Task: estimate the vdW-DF2 result for KTaN2 (I-42d).
Answer: conventional cell volume (Z = 4) 310.6 Å³ and volume per atom 19.41 Å³

Q: What does DFT-r2SCAN give for Cu2GeS3 (Imm2)?
A: The conventional cell volume is 219.5 Å³, the number of formula units Z is 2 and the volume per atom is 18.29 Å³.

Q: What does DFT-r2SCAN give for chalcopyrite silver aluminum selenide?
A: The conventional cell volume (16 atoms) is 393.1 Å³ and the volume per atom is 24.57 Å³.

Task: estimate the DFT-PBE result for Ba3TaPb2O9 (P4/mmm).
Answer: conventional cell volume (Z = 1) 242.3 Å³